{"compound": "AuH₂LiO₂", "space_group": "Pccm, #49", "method": "r2SCAN, of the electrons alone", "birefringence": 0.510, "refractive index": 2.031}